{"formula": "ZnMnLa2As2O2", "sg": "P-4m2, tetragonal", "xc": "r²SCAN", "pressure derivative of the band gap [meV/GPa]": -5.9, "calculated derivative of the band gap with respect to ln V [eV]": 0.43, "calculated derivative of the smallest direct gap with respect to ln V [eV]": 2.20, "log-log slope of magnetic moment versus volume": 0.28, "inverse volume compressibility [GPa]": 73.5}
{"formula": "CoLa2BaS5", "sg": "I4/mcm, tetragonal", "xc": "r²SCAN", "pressure derivative of the band gap [meV/GPa]": -35.6, "calculated derivative of the band gap with respect to ln V [eV]": 2.23, "calculated derivative of the smallest direct gap with respect to ln V [eV]": 1.68, "log-log slope of magnetic moment versus volume": 0.14, "inverse volume compressibility [GPa]": 62.7}
{"formula": "Fe2NaK3O8", "sg": "P-3m1, trigonal", "xc": "r²SCAN+U", "pressure derivative of the band gap [meV/GPa]": 9.4, "calculated derivative of the band gap with respect to ln V [eV]": -0.33, "calculated derivative of the smallest direct gap with respect to ln V [eV]": -0.36, "log-log slope of magnetic moment versus volume": 0.07, "inverse volume compressibility [GPa]": 35.0}
{"formula": "CoFe3(PO4)4", "sg": "Pm", "xc": "r²SCAN+U", "pressure derivative of the band gap [meV/GPa]": -19.4, "calculated derivative of the band gap with respect to ln V [eV]": 1.17, "calculated derivative of the smallest direct gap with respect to ln V [eV]": 0.50, "log-log slope of magnetic moment versus volume": 0.05, "inverse volume compressibility [GPa]": 60.2}
{"formula": "RbCON4H", "sg": "P-1, triclinic", "xc": "r²SCAN", "pressure derivative of the band gap [meV/GPa]": -79.4, "calculated derivative of the band gap with respect to ln V [eV]": 1.00, "calculated derivative of the smallest direct gap with respect to ln V [eV]": 0.94, "inverse volume compressibility [GPa]": 12.5}
{"formula": "wollastonite (CaSiO3)", "sg": "P-1, triclinic", "xc": "r²SCAN", "pressure derivative of the band gap [meV/GPa]": 38.3, "calculated derivative of the band gap with respect to ln V [eV]": -3.88, "calculated derivative of the smallest direct gap with respect to ln V [eV]": -4.68, "inverse volume compressibility [GPa]": 102, "measured": "CaSiO3 (perovskite, Pm-3m): bulk modulus 246 GPa (298 K, extrapolated to zero pressure (unquenchable phase), K0' fixed at 4, XRD compression)"}
{"formula": "MoSiP3O11", "sg": "R-3c, rhombohedral", "xc": "r²SCAN+U", "pressure derivative of the band gap [meV/GPa]": 14.1, "calculated derivative of the band gap with respect to ln V [eV]": -0.62, "calculated derivative of the smallest direct gap with respect to ln V [eV]": -0.60, "log-log slope of magnetic moment versus volume": -0.01, "inverse volume compressibility [GPa]": 43.9}
{"formula": "Ag3AsF8", "sg": "C222, orthorhombic", "xc": "r²SCAN+rVV10", "pressure derivative of the band gap [meV/GPa]": -142, "calculated derivative of the band gap with respect to ln V [eV]": 2.09, "calculated derivative of the smallest direct gap with respect to ln V [eV]": 2.09, "inverse volume compressibility [GPa]": 14.8}
{"formula": "Mn3SnO8", "sg": "P63mc", "xc": "r²SCAN+U", "pressure derivative of the band gap [meV/GPa]": 29.0, "calculated derivative of the band gap with respect to ln V [eV]": -4.12, "calculated derivative of the smallest direct gap with respect to ln V [eV]": -4.72, "log-log slope of magnetic moment versus volume": 0.44, "inverse volume compressibility [GPa]": 142}
{"formula": "AlLaSrS4", "sg": "P2_1/m, monoclinic", "xc": "r²SCAN", "pressure derivative of the band gap [meV/GPa]": -81.1, "calculated derivative of the band gap with respect to ln V [eV]": 3.43, "inverse volume compressibility [GPa]": 42.4}
{"formula": "Ca3Na2Si3O10", "sg": "C2/c, monoclinic", "xc": "r²SCAN", "pressure derivative of the band gap [meV/GPa]": 74.4, "calculated derivative of the band gap with respect to ln V [eV]": -5.64, "calculated derivative of the smallest direct gap with respect to ln V [eV]": -5.22, "inverse volume compressibility [GPa]": 75.8}
{"formula": "C28H22Cl4N2Pt", "sg": "P-1, triclinic", "xc": "r²SCAN+rVV10", "pressure derivative of the band gap [meV/GPa]": 4.0, "calculated derivative of the band gap with respect to ln V [eV]": -0.04, "calculated derivative of the smallest direct gap with respect to ln V [eV]": -0.04, "inverse volume compressibility [GPa]": 10.1}
{"formula": "pseudobrookite TiGa2O5", "xc": "r²SCAN", "pressure derivative of the band gap [meV/GPa]": 17.1, "calculated derivative of the band gap with respect to ln V [eV]": -3.08, "inverse volume compressibility [GPa]": 181}
{"formula": "LaTmS3", "sg": "P21/m", "xc": "r²SCAN", "remark": "4f levels left out", "pressure derivative of the band gap [meV/GPa]": -37.6, "calculated derivative of the band gap with respect to ln V [eV]": 3.01, "calculated derivative of the smallest direct gap with respect to ln V [eV]": 3.01, "inverse volume compressibility [GPa]": 80.0}
{"formula": "Ag2Sc2HfS6", "sg": "P-31m", "xc": "r²SCAN", "pressure derivative of the band gap [meV/GPa]": -60.9, "calculated derivative of the band gap with respect to ln V [eV]": 3.96, "calculated derivative of the smallest direct gap with respect to ln V [eV]": 3.25, "inverse volume compressibility [GPa]": 65.1}
{"formula": "C14H24N6Rb2", "sg": "P-1, triclinic", "xc": "r²SCAN+rVV10", "pressure derivative of the band gap [meV/GPa]": -26.3, "calculated derivative of the band gap with respect to ln V [eV]": 0.42, "calculated derivative of the smallest direct gap with respect to ln V [eV]": 0.46, "inverse volume compressibility [GPa]": 16.2}
{"formula": "Mn3NiY4O12", "sg": "P-1, triclinic", "xc": "r²SCAN+U", "pressure derivative of the band gap [meV/GPa]": -17.9, "calculated derivative of the band gap with respect to ln V [eV]": 3.30, "calculated derivative of the smallest direct gap with respect to ln V [eV]": 2.47, "log-log slope of magnetic moment versus volume": 0.19, "inverse volume compressibility [GPa]": 184}
{"formula": "FeSeO4F", "sg": "P-1, triclinic", "xc": "r²SCAN+U", "pressure derivative of the band gap [meV/GPa]": 5.8, "calculated derivative of the band gap with respect to ln V [eV]": -0.28, "calculated derivative of the smallest direct gap with respect to ln V [eV]": -0.28, "log-log slope of magnetic moment versus volume": 0.00, "inverse volume compressibility [GPa]": 48.0}
{"formula": "CuCr2P4O14", "sg": "P2_1/c, monoclinic", "xc": "r²SCAN+U", "pressure derivative of the band gap [meV/GPa]": 37.3, "calculated derivative of the band gap with respect to ln V [eV]": -2.52, "calculated derivative of the smallest direct gap with respect to ln V [eV]": -2.55, "log-log slope of magnetic moment versus volume": 0.01, "inverse volume compressibility [GPa]": 67.7}
{"formula": "Ga2NiGeO6", "sg": "C2/c, monoclinic", "xc": "r²SCAN+U", "pressure derivative of the band gap [meV/GPa]": 20.2, "calculated derivative of the band gap with respect to ln V [eV]": -3.84, "calculated derivative of the smallest direct gap with respect to ln V [eV]": -3.79, "log-log slope of magnetic moment versus volume": 0.00, "inverse volume compressibility [GPa]": 190}